Calculations on orthorhombic Sr₂PtAuIn₄ [Amm2, orthorhombic] with r²SCAN yield an electrons per atom (filled shells, Pt 5d) of 9.1, a band centre from the Fermi level (filled shells, Pt 5d) of -3.19 eV, an electrons per atom (filled shells, Au 5d) of 9.6, a band centre from the Fermi level (filled shells, Au 5d) of -5.07 eV, an electrons per atom (filled shells, In 5s) of 1.3 and a band centre from the Fermi level (filled shells, In 5s) of -5.54 eV.

Calculations on orthorhombic SrAu₁₀Al₂ [Fmmm, orthorhombic] with r²SCAN yield an electrons per atom (filled shells, Au 5d) of 9.7, a band centre from the Fermi level (filled shells, Au 5d) of -4.73 eV, an electrons per atom (filled shells, Al 3p) of 2.6 and a band centre from the Fermi level (filled shells, Al 3p) of -4.67 eV.

With r2SCAN+rVV10, we obtain for Zr5Te6 [P-3m1] an electrons per atom (filled shells, Zr 4d) of 3.2, a band centre from the Fermi level (filled shells, Zr 4d) of -2.49 eV, an electrons per atom (filled shells, Te 5s) of 1.7, a band centre from the Fermi level (filled shells, Te 5s) of -12.17 eV, an electrons per atom (filled shells, Te 5p) of 4.3 and a band centre from the Fermi level (filled shells, Te 5p) of -3.90 eV.

Calculations on trigonal MnPdIrO₆ [P3̄1c, trigonal] with r2SCAN+U yield an electrons per atom (filled shells, O 2p) of 4.8 and a band centre from the Fermi level (filled shells, O 2p) of -4.02 eV.

With r²SCAN, we obtain for rhombohedral ScCu₄Ga₂ [R3̄m, rhombohedral] an electrons per atom (filled shells, Ga 4p) of 2.8 and a band centre from the Fermi level (filled shells, Ga 4p) of -3.07 eV.

With r2SCAN+U, we obtain for rhombohedral Na₂YPuO₆ [R3, rhombohedral] an electrons per atom (filled shells, Y 4d) of 1.1, a band centre from the valence band top (filled shells, Y 4d) of -2.29 eV, an electrons per atom (filled shells, Pu 6d) of 1.7, a band centre from the valence band top (filled shells, Pu 6d) of -2.99 eV, an electrons per atom (filled shells, Pu 5f) of 4.7 and a band centre from the valence band top (filled shells, Pu 5f) of -1.70 eV.

Calculations on Ba3Al2Ge3 [Cmcm] with r²SCAN yield an electrons per atom (filled shells, Ge 4p) of 3.6 and a band centre from the Fermi level (filled shells, Ge 4p) of -2.13 eV.

With r²SCAN, we obtain for rhombohedral Cr₂GeN [R3̄m, rhombohedral] an electrons per atom (filled shells, Cr 3d) of 4.8, a band centre from the Fermi level (filled shells, Cr 3d) of -2.58 eV, an electrons per atom (filled shells, Ge 4s) of 1.4, a band centre from the Fermi level (filled shells, Ge 4s) of -9.04 eV, an electrons per atom (filled shells, Ge 4p) of 2.8 and a band centre from the Fermi level (filled shells, Ge 4p) of -3.87 eV.

Calculations on orthorhombic sodium monouranate [Pbam, orthorhombic] with r²SCAN yield an electrons per atom (filled shells, U 6d) of 1.7, a band centre from the valence band top (filled shells, U 6d) of -3.35 eV, an electrons per atom (filled shells, U 5f) of 2.5, a band centre from the valence band top (filled shells, U 5f) of -1.90 eV, an electrons per atom (filled shells, O 2p) of 4.7 and a band centre from the valence band top (filled shells, O 2p) of -2.23 eV.

With r²SCAN, we obtain for Ca3InO [P63/mmc] an electrons per atom (filled shells, In 5s) of 1.6, a band centre from the Fermi level (filled shells, In 5s) of -5.09 eV, an electrons per atom (filled shells, In 5p) of 3.6, a band centre from the Fermi level (filled shells, In 5p) of -0.96 eV, an electrons per atom (filled shells, O 2p) of 5.4 and a band centre from the Fermi level (filled shells, O 2p) of -4.67 eV.

With r²SCAN, we obtain for orthorhombic LaRhSi₂ [Cmcm, orthorhombic] an electrons per atom (filled shells, Si 3p) of 2.8 and a band centre from the Fermi level (filled shells, Si 3p) of -3.20 eV.

With r²SCAN, we obtain for tetragonal AgGaSn₂ [P4/mmm, tetragonal] an electrons per atom (filled shells, Ag 4d) of 9.8, a band centre from the Fermi level (filled shells, Ag 4d) of -5.18 eV, an electrons per atom (filled shells, Ga 4s) of 1.5, a band centre from the Fermi level (filled shells, Ga 4s) of -4.90 eV, an electrons per atom (filled shells, Ga 4p) of 1.6 and a band centre from the Fermi level (filled shells, Ga 4p) of -4.46 eV.